Simulation summary

Formula; Symmetry; Method; Lowest optical phonon at the zone centre (negative if imaginary) [cm⁻¹]
GaMg2Si; Amm2; r2SCAN; 134.1